Calculated properties

AlIn5Sb6 (space group No. 157) by GGA-PBEsol -> isotropic aggregate VP 3.616 km s⁻¹, vt (polycrystal) 1.962 km s⁻¹, θD from the mean sound velocity 201.8 K
ScNbRuFe (space group No. 216) by MACE-MPA-0 (machine-learned potential) -> isotropic aggregate VP 6.120 km s⁻¹, vt (polycrystal) 3.205 km s⁻¹, θD from the mean sound velocity 426.6 K
Ba2GaNbO6 (space group No. 225) by PET-OMAD-S (machine-learned potential) -> isotropic aggregate VP 6.283 km s⁻¹, vt (polycrystal) 3.491 km s⁻¹, θD from the mean sound velocity 492.4 K
TiVMoIr (space group No. 216) by PET-OMat-S (machine-learned potential) -> isotropic aggregate VP 5.756 km s⁻¹, vt (polycrystal) 3.092 km s⁻¹, θD from the mean sound velocity 420.3 K
BeZnGe2As4 (space group No. 82) by HISS -> isotropic aggregate VP 5.449 km s⁻¹, vt (polycrystal) 3.283 km s⁻¹, θD from the mean sound velocity 392.7 K
Ti6Mo3WAl2 (space group I4mm) by GGA-PBEsol -> isotropic aggregate VP 5.572 km s⁻¹, vt (polycrystal) 2.639 km s⁻¹, θD from the mean sound velocity 353.5 K
VPd7 (space group No. 225) by MACE-MPA-0 (machine-learned potential) -> isotropic aggregate VP 4.754 km s⁻¹, vt (polycrystal) 2.396 km s⁻¹, θD from the mean sound velocity 322.8 K